Simulation summary

formula & space group & functional & calculated band-gap energy [eV] \\
\hline
Pb2ZnSnS4 & Pmm2, orthorhombic & PBEsol & 0.00 \\
LaAu2GaO4 & C2/m, monoclinic & HSE06 & 2.07 \\